First-principles data

| Compound | Space group | System | Functional | Result |
|---|---|---|---|---|
| cubic CsPbF3 | Pm-3m | holes | HSE06 + SOC | maximum power factor divided by relaxation time at 300 K 2.3 ×10¹⁰ W/(m K² s); maximum power factor divided by relaxation time at 600 K 6.4 ×10¹⁰ W/(m K² s); maximum power factor divided by relaxation time at 900 K 12 ×10¹⁰ W/(m K² s) |
| Cu2C3S3 (100) surface | P-1 | outermost layer half a layer of Cu, subsurface S | r2SCAN | direction-averaged surface stress (tensile positive) 0.4 N/m |